Crystal	Space group	Method	Unit cell volume [Å³]	Number of formula units Z	Volume per atom [Å³]
Y2PBr2Cl	P4/mmm	MACE-MPA-0 (machine-learned potential)	176.1	1	29.35